formula & symmetry & method & result \\
\hline
TiGeSb & P4/nmm & r2SCAN & one-dimensional rms displacement of Ti atoms at 0 K 0.041 Å; one-dimensional rms displacement of Ge atoms at 0 K 0.039 Å; one-dimensional rms displacement of Sb atoms at 0 K 0.035 Å \\
NbO & Pm-3m & r2SCAN & one-dimensional rms displacement of Nb atoms at 0 K 0.032 Å; one-dimensional rms displacement of O atoms at 0 K 0.051 Å \\
ordered Hf₀.₅Zr₀.₅O₂ & Cmmm & r2SCAN & one-dimensional rms displacement of Hf atoms at 0 K 0.028 Å; one-dimensional rms displacement of Zr atoms at 0 K 0.033 Å; one-dimensional rms displacement of O atoms at 0 K 0.055 Å \\
Fe₂MnF₆ & P4₂/mnm & r2SCAN+U & one-dimensional rms displacement of Mn atoms at 0 K 0.045 Å; one-dimensional rms displacement of Fe atoms at 0 K 0.043 Å; one-dimensional rms displacement of F atoms at 0 K 0.066 Å \\
Sn₃Ca₂O₈ & C2/m & r2SCAN & one-dimensional rms displacement of Ca atoms at 0 K 0.046 Å; one-dimensional rms displacement of Sn atoms at 0 K 0.031 Å; one-dimensional rms displacement of O atoms at 0 K 0.054 Å \\
RbAgSe4 & P212121 & r2SCAN+rVV10 & one-dimensional rms displacement of Rb atoms at 0 K 0.058 Å; one-dimensional rms displacement of Ag atoms at 0 K 0.052 Å; one-dimensional rms displacement of Se atoms at 0 K 0.050 Å \\
Ir₆Sr₄O₁₉ & I23 & r2SCAN & one-dimensional rms displacement of Sr atoms at 0 K 0.045 Å; one-dimensional rms displacement of Ir atoms at 0 K 0.026 Å; one-dimensional rms displacement of O atoms at 0 K 0.056 Å \\
TbNaP₂S₆ & P-1 & r2SCAN & one-dimensional rms displacement of Na atoms at 0 K 0.089 Å; one-dimensional rms displacement of Tb atoms at 0 K 0.038 Å; one-dimensional rms displacement of P atoms at 0 K 0.047 Å; one-dimensional rms displacement of S atoms at 0 K 0.057 Å \\
RbZnH₂Se₂O₆Cl & P2/c & r2SCAN & one-dimensional rms displacement of Rb atoms at 0 K 0.054 Å; one-dimensional rms displacement of Zn atoms at 0 K 0.048 Å; one-dimensional rms displacement of H atoms at 0 K 0.132 Å; one-dimensional rms displacement of Se atoms at 0 K 0.045 Å; one-dimensional rms displacement of Cl atoms at 0 K 0.068 Å; one-dimensional rms displacement of O atoms at 0 K 0.068 Å \\
calcium hafnate (CaHfO₃) & R-3 & r2SCAN & one-dimensional rms displacement of Ca atoms at 0 K 0.046 Å; one-dimensional rms displacement of Hf atoms at 0 K 0.028 Å; one-dimensional rms displacement of O atoms at 0 K 0.055 Å \\
Zn₂BO₄H & P2₁ & r2SCAN & one-dimensional rms displacement of Zn atoms at 0 K 0.046 Å; one-dimensional rms displacement of H atoms at 0 K 0.133 Å; one-dimensional rms displacement of B atoms at 0 K 0.055 Å; one-dimensional rms displacement of O atoms at 0 K 0.063 Å \\
zinc aluminate spinel & Fd-3m & r2SCAN & one-dimensional rms displacement of Zn atoms at 0 K 0.038 Å; one-dimensional rms displacement of Al atoms at 0 K 0.042 Å; one-dimensional rms displacement of O atoms at 0 K 0.048 Å \\